BeZn3O4 (#115); MACE-MPA-0+D3(BJ) (machine-learned potential); minimum optical phonon frequency ω_min at the Γ point (imaginary modes negative): 87.28 1/cm
PdCo8 (#139), (001) biaxial strain, ε = +1%; r2SCAN meta-GGA; minimum optical phonon frequency ω_min at the Γ point (imaginary modes negative): 147.3 1/cm
LaMgZnNbN4 (#144); r2SCAN meta-GGA; E_form: -1.1 eV per atom
Tb2Ni2Zn (#71); r2SCAN meta-GGA; interband ε2 at 0.5 eV: 44; interband ε2 at 0.75 eV: 45; interband ε2 at 1 eV: 39; interband ε2 at 1.25 eV: 32; interband ε2 at 1.5 eV: 23; interband ε2 at 2 eV: 21
CsRbCuBr4 (#11); HSE06 hybrid DFT; theoretical energy band gap: 1.6 eV
CoIrGe4 (#123); r2SCAN meta-GGA; ρλ along the worst axis: 15.7 ×10⁻¹⁶ Ω m²
Au4Cr (#87); SevenNet-l3i5 (machine-learned potential) (remark: not the ground state); minimum optical phonon frequency ω_min at the Γ point (imaginary modes negative): 42.91 1/cm
Y4GaTe3 (#13); r2SCAN+rVV10; width of the photon-energy range with indefinite permittivity: 0.00 eV; C*: 7; CIE 1976 lightness (L*): 65; CIE a*: 0.00; CIE 1976 colour parameter b*: 7; minimum plasma frequency over polarization directions: 2.82 eV
Mn3PdO8 (#166); r2SCAN+U+rVV10; hull distance: 81 meV atom⁻¹; theoretical density: 5.15 g/cm³
TlBiO2 (#15); a fit to the RPA's screening (on r2SCAN's bands); inverse screening radius: 1.20 Å⁻¹
C4H8BNaO4 (#15); r2SCAN+rVV10 shifted to the HSE06 gap; direct optical absorption onset E_onset at 1 μm⁻¹: 7.08 eV; theoretical offset of the absorption onset above the band gap: 0.91 eV; direct optical absorption onset E_onset at 10 μm⁻¹: 8.06 eV; absorption coefficient at 589 nm from direct transitions: 0.00 per μm; limiting efficiency of a 0.5-micrometre-thick solar cell based on the direct absorption spectrum: 0.0 %
KCrS2 (R-3m), at 600 K; r2SCAN meta-GGA; median group velocity vg of the heat carriers in the direction of maximum thermal conductivity: 2.3 km s⁻¹; median relaxation time of heat-carrying phonons along the highest-κ direction: 3.0 ps
La3PdO6 (#148); HSE06 hybrid DFT; theoretical energy band gap: 2.7 eV
Sc3Ir2Ga3 (#189); r2SCAN meta-GGA; electric field gradient Vzz at Sc: 4.71 ×10²¹ V/m²; EFG asymmetry parameter η at the Sc site: 0.06; magnitude of the Sc quadrupole coupling constant: 25.1 MHz; position of the highest-frequency peak in the scandium NQR spectrum: 5.37 MHz; electric field gradient Vzz at Ga: -6.44 ×10²¹ V/m²; EFG asymmetry parameter η at the Ga site: 0.76
Ta2AuAl (Pmmm); r2SCAN meta-GGA; magnitude of the Al quadrupole coupling constant: 8.96 MHz; position of the highest-frequency peak in the aluminum NQR spectrum: 2.67 MHz
LaHfPt (#129); r2SCAN meta-GGA (remark: metallic, and in good metals electrons carry most of the heat); B/G: 3.63; P-wave velocity VP: 3.44 km s⁻¹; vt: 1.54 km s⁻¹; mean acoustic wave velocity: 1.74 km s⁻¹; Debye temperature: 176 K; lower limit of lattice thermal conductivity: 0.42 W/m-K
Sc3Zr2S8 (#12); r2SCAN meta-GGA; mean Bader effective charge QB of Sc: 1.85 e; mean Bader effective charge QB of Zr: 2.13 e; mean Bader effective charge QB of S: -1.23 e
Mg2NiIr3Sn4 (P-4m2); r2SCAN meta-GGA; interband ε2 at 3 eV: 10; interband ε2 at 5 eV: 7.1
ScHfCo2 (#225); r2SCAN meta-GGA; interband ε2 at 0.5 eV: 4.3; interband ε2 at 0.75 eV: 3.4; interband ε2 at 1 eV: 3.9; interband ε2 at 1.25 eV: 9.0; interband ε2 at 1.5 eV: 13; interband ε2 at 2 eV: 13
LaPt2In5 (#71); r2SCAN meta-GGA; density of electronic states at εF: 0.33 per eV per atom
Ca3Au7Ga4 (#12); r2SCAN meta-GGA; CIELAB lightness L*: 83; a*: 2; b* value: 1; chroma C*: 2
MgZrN2 (#166), Va_Zr defect, under the most favorable growth conditions for the defect; r2SCAN with HSE06 band edges; formation energy (charge +2, Fermi level at VBM): 4.82 eV; formation energy (charge -4, Fermi level at VBM): 10.51 eV
Ca4SnN4 (#2); r2SCAN meta-GGA; theoretical density: 3.719 g/cm³; average distance from each atom to its closest neighbor: 2.228 Å; a-axis lattice constant: 6.079 Å; b lattice parameter: 6.089 Å; lattice parameter c: 9.159 Å; mean distance d_avg of the 4 nearest atoms from the Sn site: 2.108 Å
InSiO3 (#162), Va_In defect; r2SCAN with HSE06 band edges; (0/-1) level relative to the valence band maximum: 1.78 eV; (0/-1) level's depth below the conduction band minimum: 2.57 eV; (-1/-2) level relative to the valence band maximum: 2.13 eV; (-1/-2) level's depth below the conduction band minimum: 2.22 eV; (-2/-3) level relative to the valence band maximum: 3.34 eV; (-2/-3) level's depth below the conduction band minimum: 1.01 eV
CdZnS2 (Pmn21); r2SCAN meta-GGA; shear modulus G: 24.2 GPa; E: 64.9 GPa; Poisson's ratio ν: 0.34; theoretical density: 4.50 g/cm³; bulk modulus of elasticity: 67.5 GPa; elastic anisotropy (universal index): 0.15
CuCoAs2O7 (#1); r2SCAN+U; electric field gradient Vzz at Cu: -16.7 ×10²¹ V/m²; EFG asymmetry parameter η at the Cu site: 0.88; magnitude of the Cu quadrupole coupling constant: 88.8 MHz; position of the highest-frequency peak in the copper NQR spectrum: 49.8 MHz; electric field gradient Vzz at Co: 9.66 ×10²¹ V/m²; EFG asymmetry parameter η at the Co site: 0.24
KNa2SnF8 (#10); r2SCAN meta-GGA; mean Bader effective charge QB of K: 0.92 e; mean Bader effective charge QB of Na: 0.91 e; mean Bader effective charge QB of Sn: 2.84 e; mean Bader effective charge QB of F: -0.70 e
K2MnGeF6 (#148); r2SCAN meta-GGA; volume per atom: 15 Å^3/atom
ScPtGaAl, film with its surfaces parallel to the (110) planes, thickness: approx. 12 Å, indexing: ordered cell, substitution: Lu for outermost Sc; r2SCAN meta-GGA; workfunction: 3.1 eV
a-Al2O3, Ca_i defect; HSE06 hybrid DFT (remark: this method missed its lab check; a learned potential made the glass; only 2 of 6 sites gave a value); 1σ site-to-site variation in the vertical trap level above EV, charge state change +1 to +2: 0.53 eV; 1σ site-to-site variation in the vertical trap level above EV, charge state change 0 to +1: 0.08 eV
Y2ZrZn3(10-10) surface (#164), 16.8 Å thick film; DFT-LDA; mean density of states in a window of roughly ±0.2 eV centred on EF: 1.077 states/eV per atom
C14H8Br2 (#4); r2SCAN+rVV10; B/G: 2.29; P-wave velocity VP: 3.09 km s⁻¹; vt: 1.62 km s⁻¹; mean acoustic wave velocity: 1.82 km s⁻¹; Debye temperature: 242 K; lower limit of lattice thermal conductivity: 0.71 W/m-K